r²SCAN+rVV10 and r²SCAN predicts that SrP in P-62m has a band center of the strongest IR absorption of 215 cm^-1, an infrared intensity IIR of the strongest IR-active phonon of 203 km/mol, a summed IR intensity ΣI_IR of 569 km/mol and a highest longitudinal-optic (LO) polar mode frequency of 276 cm^-1.
PBEsol+DMFT at 600 K with a fixed double counting gives Ti4ZnN2 in Cmcm a share of the density of states projected onto magnetic ions at the poorer gap edge in dynamical mean-field theory (0 if there is no gap or a wide band sets it) of 0.00 %.
r2SCAN gives SmPtSn in P-62m a maximum phonon energy of 22 meV.
HSE03 gives PdNi4 in I4/m a DOS within ~0.2 eV of EF of 0.428 states/eV per atom, a spin polarization P close to the Fermi level of -46.00 % and a largest single-site spin moment (m_max) of 0.955 μ_B.
PBEsol predicts that ordered Ba0.5Sr0.5HfO3 in R3 has a lowest ω_opt(Γ) (< 0 if imaginary) of 102.2 cm^-1, a relative permittivity εr (electronic contribution, averaged over directions) of 4.061, a directionally averaged long-wavelength refractive index of 2.015 and a birefringence (ne − no) of -0.085.
r²SCAN+rVV10 predicts that cubic NiAl(110) on top of fcc Cu(110) has a work of separation per unit area of 3.12 J/m², a minimum atom–atom distance between film and substrate of 2.37 angstrom and a contact potential of 0.396 eV.
r2SCAN predicts that Cs3ZnF6 in C2/m has a ρλ product along the least favorable axis of 51.4 ×10⁻¹⁶ Ω m² and a transport spin polarization of -100 %.
r²SCAN+rVV10 predicts that cubic VN(100) on top of zircon-type CaCrO4(101) has a minimum atom–atom distance between film and substrate of 1.95 angstrom and an interfacial dipole of 0.18 eV.
r2SCAN predicts that a randomly substituted solid solution of LaLu0.875Sc0.125O3 in Pnma has a formation energy per atom of -3.79 eV/atom.
HSE06 gives KRhGeS4 in Imma a strong optical absorption onset E_onset at 10 μm⁻¹ of 2.148 eV, a power reflection coefficient at 589 nm of 32.58 %, a RI at 589 nm of 3.604, an extinction coefficient κ (λ = 589 nm) of 0.430, a RI at 193 nm of 1.802 and an extinction coefficient κ (λ = 193 nm) of 1.618.
HSE06 gives Ta2Co3Ni in R-3m (remark: doubtful: the cell and its end members may not have kept one structure) a mixing energy relative to TaCo2 and TaNi2 in the Fd-3m structure of 248.3 meV/atom.
r²SCAN+U gives UVF6 in Fm-3m a total magnetic moment per atom of 0.62 μ_B/atom.